Calculated properties

At the r²SCAN level, Al4LaY (space group F-43m) shows a ρ of 4.351 g/cc, an average nearest-neighbor distance ⟨dNN⟩ of 2.992 angstrom, an a-axis length of 8.003 angstrom and an average distance from the Al site to its 6 nearest neighbors of 2.829 angstrom.

At the HSE level, Ag18Bi5AuSe18 (space group P1) shows a computed energy band gap of 0.6 eV.

According to r2SCAN+U, InGaCr2O6 (space group R3) has an electron occupation of the 4p subshell per gallium atom of 0.7, a normalized first moment of the occupied Ga 4p projected density of states about the VBM of -4.44 eV, an electron occupation of the 3d subshell per chromium atom of 4.1, a normalized first moment of the occupied Cr 3d projected density of states about the VBM of -2.18 eV, an electron occupation of the 2p subshell per oxygen atom of 5.0 and a normalized first moment of the occupied O 2p projected density of states about the VBM of -3.35 eV.

According to MACE-MPA-0 (machine-learned potential), Ca2LaTaO6 (space group R-3) has a single-crystal elastic constant C44 of 55.54 GPa, a ν (Hill average) of 0.290, an isotropic aggregate VP of 6.058 km s⁻¹, a transverse elastic wave velocity in the polycrystal of 3.295 km s⁻¹ and a Debye temperature from elastic constants of 445.6 K.

According to r²SCAN, CaIn2ZrO6 (space group R3) (remark: signs depend on the cell's orientation) has an electro-optic tensor element r33 of -2.09 pm/V, an electro-optic tensor element r11 of -1.78 pm/V, an electro-optic tensor element r13 of -0.58 pm/V, an electro-optic tensor element r51 of -0.41 pm/V, an electro-optic tensor element r41 of 0.41 pm/V and an electro-optic tensor element r22 of 0.33 pm/V.

At the r²SCAN level, ZrMnIr2 (space group P4/mmm) shows a resistivity–mean free path product along the worst axis of 19.8 ×10⁻¹⁶ Ω m².

At the HSE level, ZnBeO2 (space group I-42d) shows an ion-clamped dielectric constant of 3.41, a refractive index of 1.85, a birefringence Δn of 0.019, a reflectivity below the band gap of 0.088 and an electronic polarizability of 3.81 Å³ per formula unit.

According to r²SCAN, Re2N (space group P63/mmc) has a wavelength of the reflectance dip of 390 nm and a dip reflectance of 47 %.

At the HSE level, AgSnGeO5 (space group C2/c) shows a computed smallest direct band-gap energy Eg,dir of 2.26 eV and a computed electronic band gap Eg with SOC included of 2.17 eV.

At the r2SCAN+rVV10 with HSE06 band edges level, orthorhombic MoO3(100) on orthorhombic InSbS3(001) shows a hole barrier from the film into the substrate of -2.31 eV and an electron barrier from the substrate into the film of -1.26 eV.

At the GGA-PBEsol level, SrZrSi2O7 (space group C2) shows a lowest zone-centre optic mode frequency (negative when imaginary) of 54.21 cm-1, an average high-frequency dielectric constant of 3.431 and a n_avg (long-wavelength limit, mean over directions) of 1.852.

According to r²SCAN, Ba2RhIr3Sn4 (space group P-4m2) has an imaginary dielectric function ε2 (interband only) at 3 eV of 8.4 and an imaginary dielectric function ε2 (interband only) at 5 eV of 6.6.

According to HSE, AsTaO4 (space group I41/a) (remark: without LO-TO splitting) has a highest optical phonon frequency at Γ of 796 cm-1.

At the r²SCAN level, Sc2Zr2N3 (space group C2/m) shows a main component Vzz of the EFG tensor at Sc of 0.74 ×10²¹ V/m², a ηQ(Sc) of 0.78, a Sc quadrupolar coupling constant CQ (absolute value) of 3.95 MHz, a highest Sc NQR frequency of 0.791 MHz, a main component Vzz of the EFG tensor at Zr of -6.37 ×10²¹ V/m² and a ηQ(Zr) of 0.01.

At the r2SCAN+rVV10 level, Zn2TeSe (space group P-4m2) shows a ρ of 5.56 g/cc, an E_compound − E_competing phases of 25 meV/atom and an E_coh of 2.80 eV per atom.

According to r²SCAN, Ru4Rh3Pt2 (space group C2/m) has a N(EF) with SOC of 0.93 per eV per atom and an E_coh with spin-orbit coupling of 5.61 eV per atom.

At the r²SCAN level, Ba2SrBiO6 (space group P-31c) shows a resistivity–mean free path product along the worst axis of 122 ×10⁻¹⁶ Ω m² and a spin polarization of the current of -100 %.

According to r²SCAN, Sc3Ta2WC6 (space group C2/m) has a C11 of 527 GPa, a C12 of 121 GPa, a C13 of 124 GPa, a C22 of 527 GPa, a C23 of 125 GPa and a C33 of 491 GPa.

According to HSE, half-Heusler ErPdBi has a computed energy band gap of 0.0 eV.

According to r²SCAN, Mg4In2Bi (space group I-42d) has an In quadrupolar coupling constant CQ (absolute value) of 92.1 MHz, a highest In NQR frequency of 15.0 MHz, a main component Vzz of the EFG tensor at Bi of 15.9 ×10²¹ V/m², a ηQ(Bi) of 0.00, a Bi quadrupolar coupling constant CQ (absolute value) of 163 MHz and a highest Bi NQR frequency of 27.1 MHz.

According to r²SCAN, YMn2Co (space group R-3m) (remark: the magnetic order is undecided) has a magnetic moment per atom of 0.0 μB/atom.

According to r2SCAN+rVV10, Tl2PtRh2Se6 (space group C2/m) has a hull distance of 42 meV/atom, an E_coh of 3.97 eV per atom, a ρ of 8.07 g/cc and a formation energy per atom including spin-orbit coupling of -0.430 eV per atom.

At the MS2 level, beta-gallium oxide shows a compression modulus of 174 GPa. Measurements on it find a bulk modulus of 185 GPa (β, single crystal).

At the r²SCAN level, Sr2Zn4Ga (space group P21/m) shows an imaginary dielectric function ε2 (interband only) at 0.5 eV of 81, an imaginary dielectric function ε2 (interband only) at 0.75 eV of 66, an imaginary dielectric function ε2 (interband only) at 1 eV of 44, an imaginary dielectric function ε2 (interband only) at 1.25 eV of 31, an imaginary dielectric function ε2 (interband only) at 1.5 eV of 22 and an imaginary dielectric function ε2 (interband only) at 2 eV of 18.